- HgPtSeS in P2_1, monoclinic: HSE06 with spin-orbit coupling excess of the least direct gap over the band gap by HSE06 with spin-orbit coupling 0.27 eV, narrowing of HSE06's band gap by spin-orbit coupling 0.04 eV
- Cs2LiYBi2 in P-4m2, tetragonal: HSE06 with spin-orbit coupling excess of the least direct gap over the band gap by HSE06 with spin-orbit coupling 0.12 eV, narrowing of HSE06's band gap by spin-orbit coupling 0.31 eV
- Ge2TeSe in R3m: HSE06 with spin-orbit coupling excess of the least direct gap over the band gap by HSE06 with spin-orbit coupling 0.50 eV, narrowing of HSE06's band gap by spin-orbit coupling 0.04 eV
- HgZnAs4 in F222, orthorhombic: HSE06 with spin-orbit coupling excess of the least direct gap over the band gap by HSE06 with spin-orbit coupling 0.57 eV, narrowing of HSE06's band gap by spin-orbit coupling 0.06 eV
- NaAuTe in Pnma: HSE06 with spin-orbit coupling excess of the least direct gap over the band gap by HSE06 with spin-orbit coupling 0.15 eV, narrowing of HSE06's band gap by spin-orbit coupling 0.11 eV
- wurtz-kesterite Cu2ZnSiS4: HSE06 with spin-orbit coupling excess of the least direct gap over the band gap by HSE06 with spin-orbit coupling 0.00 eV, narrowing of HSE06's band gap by spin-orbit coupling 0.01 eV
- Rb2PdSb2 in Cmcm, orthorhombic: HSE06 with spin-orbit coupling excess of the least direct gap over the band gap by HSE06 with spin-orbit coupling 0.27 eV, narrowing of HSE06's band gap by spin-orbit coupling 0.02 eV
- CdSb2Te4 in R-3m: HSE06 with spin-orbit coupling excess of the least direct gap over the band gap by HSE06 with spin-orbit coupling 0.00 eV, narrowing of HSE06's band gap by spin-orbit coupling 0.15 eV
- Hg2SiTe4 in I-4, tetragonal: HSE06 with spin-orbit coupling excess of the least direct gap over the band gap by HSE06 with spin-orbit coupling 0.00 eV, narrowing of HSE06's band gap by spin-orbit coupling 0.29 eV
- BiGeAsO6 in P312, trigonal: HSE06 with spin-orbit coupling excess of the least direct gap over the band gap by HSE06 with spin-orbit coupling 0.02 eV, narrowing of HSE06's band gap by spin-orbit coupling 0.82 eV
- rhombohedral LaWN3: HSE06 with spin-orbit coupling excess of the least direct gap over the band gap by HSE06 with spin-orbit coupling 0.26 eV, narrowing of HSE06's band gap by spin-orbit coupling 0.11 eV